Crystal, Symmetry, Case, Theory, Binding energy below the valence band edge [eV], Shift in binding energy [eV], Initial-state core-level shift [eV], Core-hole screening contribution to the binding energy shift [eV]
chalcopyrite BeGeAs2, -, "Ge 3d core level, reference: germanium, in space group 227", r²SCAN, 29.77, 0.41, 0.29, 0.11
In7GeIrO8, F-43m, "In 3d core level, reference: indium, in space group 139", r²SCAN, 443.35, -0.55, -1.69, 1.14